DFT results

Compound & Space group & Functional & Cell volume (Z = 2) [Å³] \\
\hline
NiCu4 & I4/m, tetragonal & EAM (force field) & 117.6 \\
La6BiSe5 & C2/m, monoclinic & r2SCAN+rVV10 & 706.8 \\